Simulation summary

1. K4BaV2S8 (Ibam): r²SCAN+rVV10 electrons per atom (filled shells, S 3p) 4.8, band centre from the valence band top (filled shells, S 3p) -1.78 eV
2. Ba4YCo3O12 (Cm): r²SCAN+U electrons per atom (filled shells, Ba 5p) 5.9, band centre from the valence band top (filled shells, Ba 5p) -10.84 eV, electrons per atom (filled shells, Y 4d) 1.4, band centre from the valence band top (filled shells, Y 4d) -2.77 eV, electrons per atom (filled shells, Co 3d) 6.9, band centre from the valence band top (filled shells, Co 3d) -3.97 eV
3. C12H16BrFN2Pd (P-1): r²SCAN+rVV10 electrons per atom (filled shells, C 2p) 2.9, band centre from the valence band top (filled shells, C 2p) -4.91 eV, electrons per atom (filled shells, Br 4p) 5.6, band centre from the valence band top (filled shells, Br 4p) -1.18 eV, electrons per atom (filled shells, F 2p) 5.3, band centre from the valence band top (filled shells, F 2p) -6.00 eV
4. Nb4NiP (P4/mcc): r²SCAN electrons per atom (filled shells, Nb 4d) 4.3, band centre from the Fermi level (filled shells, Nb 4d) -2.23 eV, electrons per atom (filled shells, Ni 3d) 8.7, band centre from the Fermi level (filled shells, Ni 3d) -2.73 eV, electrons per atom (filled shells, P 3p) 3.4, band centre from the Fermi level (filled shells, P 3p) -5.27 eV
5. Cs2LiTiCl6 (Immm): r²SCAN+U+rVV10 electrons per atom (filled shells, Cs 5p) 6.0, band centre from the valence band top (filled shells, Cs 5p) -7.24 eV, electrons per atom (filled shells, Ti 3d) 2.4, band centre from the valence band top (filled shells, Ti 3d) -2.61 eV, electrons per atom (filled shells, Cl 3p) 5.6, band centre from the valence band top (filled shells, Cl 3p) -2.92 eV
6. Sc2Pd2Ga3 (C2/m): r²SCAN electrons per atom (filled shells, Sc 3d) 1.7, band centre from the Fermi level (filled shells, Sc 3d) -1.89 eV, electrons per atom (filled shells, Pd 4d) 9.2, band centre from the Fermi level (filled shells, Pd 4d) -3.84 eV, electrons per atom (filled shells, Ga 4s) 1.1, band centre from the Fermi level (filled shells, Ga 4s) -6.97 eV
7. Au4In2Ge (P-1): r²SCAN electrons per atom (filled shells, Ge 4s) 1.6, band centre from the Fermi level (filled shells, Ge 4s) -8.44 eV, electrons per atom (filled shells, Ge 4p) 2.8, band centre from the Fermi level (filled shells, Ge 4p) -3.67 eV
8. GdTa3O9 (Pnma): r²SCAN electrons per atom (filled shells, O 2p) 4.9, band centre from the valence band top (filled shells, O 2p) -2.74 eV
9. Mg2Ag6In (P42/mnm): r²SCAN electrons per atom (filled shells, Ag 4d) 9.9, band centre from the Fermi level (filled shells, Ag 4d) -5.17 eV, electrons per atom (filled shells, In 5s) 1.5, band centre from the Fermi level (filled shells, In 5s) -6.02 eV, electrons per atom (filled shells, In 5p) 3.1, band centre from the Fermi level (filled shells, In 5p) -3.17 eV
10. La2NbRh4As3 (P-4m2): r²SCAN electrons per atom (filled shells, Rh 4d) 8.2, band centre from the Fermi level (filled shells, Rh 4d) -3.10 eV, electrons per atom (filled shells, As 4s) 1.5, band centre from the Fermi level (filled shells, As 4s) -12.04 eV, electrons per atom (filled shells, As 4p) 3.5, band centre from the Fermi level (filled shells, As 4p) -4.34 eV
11. CoPd4Pt (C2/m): r²SCAN electrons per atom (filled shells, Co 3d) 7.5, band centre from the Fermi level (filled shells, Co 3d) -2.72 eV, electrons per atom (filled shells, Pd 4d) 9.3, band centre from the Fermi level (filled shells, Pd 4d) -2.80 eV, electrons per atom (filled shells, Pt 5d) 9.0, band centre from the Fermi level (filled shells, Pt 5d) -3.17 eV
12. K6MnSe4 (P63mc): r²SCAN+rVV10 electrons per atom (filled shells, K 3p) 6.0, band centre from the valence band top (filled shells, K 3p) -13.82 eV, electrons per atom (filled shells, Mn 3d) 5.4, band centre from the valence band top (filled shells, Mn 3d) -2.24 eV, electrons per atom (filled shells, Se 4p) 5.3, band centre from the valence band top (filled shells, Se 4p) -1.29 eV
13. Sr2Mg2As3 (C2/m): r²SCAN+rVV10 electrons per atom (filled shells, As 4s) 1.8, band centre from the valence band top (filled shells, As 4s) -10.34 eV, electrons per atom (filled shells, As 4p) 4.8, band centre from the valence band top (filled shells, As 4p) -2.24 eV
14. TiCuIn (Cmcm): r²SCAN electrons per atom (filled shells, In 5p) 2.7, band centre from the Fermi level (filled shells, In 5p) -3.32 eV
15. CsBi2Br7 (P-1): r²SCAN+rVV10 electrons per atom (filled shells, Cs 5p) 6.0, band centre from the valence band top (filled shells, Cs 5p) -6.65 eV, electrons per atom (filled shells, Bi 6s) 2.0, band centre from the valence band top (filled shells, Bi 6s) -9.36 eV, electrons per atom (filled shells, Bi 6p) 2.0, electrons per atom (filled shells, Br 4p) 5.4
16. Zr3Co2RuGa3 (P-62m): r²SCAN electrons per atom (filled shells, Zr 4d) 3.1, band centre from the Fermi level (filled shells, Zr 4d) -2.24 eV, electrons per atom (filled shells, Co 3d) 7.8, band centre from the Fermi level (filled shells, Co 3d) -1.91 eV, electrons per atom (filled shells, Ru 4d) 7.4, band centre from the Fermi level (filled shells, Ru 4d) -2.32 eV
17. ZrMnSi (Pnma): r²SCAN electrons per atom (filled shells, Zr 4d) 3.2, band centre from the Fermi level (filled shells, Zr 4d) -2.19 eV, electrons per atom (filled shells, Mn 3d) 5.7, band centre from the Fermi level (filled shells, Mn 3d) -2.85 eV, electrons per atom (filled shells, Si 3p) 3.3, band centre from the Fermi level (filled shells, Si 3p) -3.21 eV
18. Ba3Pt8In (R3m): r²SCAN electrons per atom (filled shells, Ba 5p) 5.9, band centre from the Fermi level (filled shells, Ba 5p) -13.27 eV, electrons per atom (filled shells, Pt 5d) 9.1, band centre from the Fermi level (filled shells, Pt 5d) -2.98 eV, electrons per atom (filled shells, In 5s) 1.6, band centre from the Fermi level (filled shells, In 5s) -4.78 eV
19. L12 triiron aluminide: r²SCAN electrons per atom (filled shells, Fe 3d) 6.8, band centre from the Fermi level (filled shells, Fe 3d) -2.65 eV, electrons per atom (filled shells, Al 3p) 2.6, band centre from the Fermi level (filled shells, Al 3p) -3.96 eV
20. LiAc2SbO6 (C2/m): r²SCAN electrons per atom (filled shells, Sb 5p) 1.0, band centre from the valence band top (filled shells, Sb 5p) -4.04 eV, electrons per atom (filled shells, O 2p) 4.9, band centre from the valence band top (filled shells, O 2p) -1.72 eV
21. Ba2MgPt3Sb4 (P-4m2): r²SCAN+rVV10 electrons per atom (filled shells, Ba 5p) 6.0, band centre from the Fermi level (filled shells, Ba 5p) -13.60 eV, electrons per atom (filled shells, Pt 5d) 9.2, band centre from the Fermi level (filled shells, Pt 5d) -3.38 eV, electrons per atom (filled shells, Sb 5s) 1.7, band centre from the Fermi level (filled shells, Sb 5s) -9.72 eV
22. rorisite (calcium fluorochloride) (P4/nmm): r²SCAN electrons per atom (filled shells, Cl 3p) 5.8, band centre from the valence band top (filled shells, Cl 3p) -0.95 eV, electrons per atom (filled shells, F 2p) 5.8, band centre from the valence band top (filled shells, F 2p) -2.96 eV
23. BaWO4 (P21/m): r²SCAN electrons per atom (filled shells, Ba 5p) 5.9, band centre from the valence band top (filled shells, Ba 5p) -10.41 eV, electrons per atom (filled shells, W 5d) 3.1, band centre from the valence band top (filled shells, W 5d) -4.36 eV, electrons per atom (filled shells, O 2p) 4.9, band centre from the valence band top (filled shells, O 2p) -2.54 eV
24. ScMnGa (P63/mmc): r²SCAN electrons per atom (filled shells, Ga 4p) 2.9, band centre from the Fermi level (filled shells, Ga 4p) -2.30 eV
25. C21H15BiO6 (R3): r²SCAN+rVV10 electrons per atom (filled shells, H 1s) 0.7, band centre from the valence band top (filled shells, H 1s) -5.04 eV, electrons per atom (filled shells, C 2p) 2.7, band centre from the valence band top (filled shells, C 2p) -4.10 eV, electrons per atom (filled shells, Bi 6s) 1.9, band centre from the valence band top (filled shells, Bi 6s) -8.37 eV
26. Sb2TeCl (R-3m): r²SCAN+rVV10 electrons per atom (filled shells, Te 5p) 4.2, band centre from the valence band top (filled shells, Te 5p) -3.47 eV, electrons per atom (filled shells, Cl 3p) 5.4, band centre from the valence band top (filled shells, Cl 3p) -4.33 eV
27. KSr(BH4)3 (Pna21): r²SCAN electrons per atom (filled shells, K 3p) 6.0, band centre from the valence band top (filled shells, K 3p) -11.25 eV, electrons per atom (filled shells, B 2p) 2.9, band centre from the valence band top (filled shells, B 2p) -0.94 eV, electrons per atom (filled shells, H 1s) 1.0, band centre from the valence band top (filled shells, H 1s) -2.11 eV
28. lanthanum(III) selenide (La2Se3) (Pnma): r²SCAN+rVV10 electrons per atom (filled shells, La 5d) 1.8, electrons per atom (filled shells, La 4f) 0.2, band centre from the valence band top (filled shells, La 4f) -1.42 eV, electrons per atom (filled shells, Se 4p) 4.6, band centre from the valence band top (filled shells, Se 4p) -2.01 eV
29. CaLaAgAl (F-43m): r²SCAN electrons per atom (filled shells, Al 3p) 2.6, band centre from the Fermi level (filled shells, Al 3p) -1.13 eV
30. Ca4PtAgAu2 (R-3m): r²SCAN electrons per atom (filled shells, Pt 5d) 9.5, band centre from the Fermi level (filled shells, Pt 5d) -2.83 eV, electrons per atom (filled shells, Ag 4d) 9.9, band centre from the Fermi level (filled shells, Ag 4d) -5.16 eV, electrons per atom (filled shells, Au 5d) 9.8, band centre from the Fermi level (filled shells, Au 5d) -4.81 eV
31. PtAuSn2 (P-3m1): r²SCAN electrons per atom (filled shells, Sn 5p) 2.6, band centre from the Fermi level (filled shells, Sn 5p) -3.63 eV
32. bismuth oxyfluoride (BiOF) (Pbcm): r²SCAN electrons per atom (filled shells, F 2p) 5.7, band centre from the valence band top (filled shells, F 2p) -2.64 eV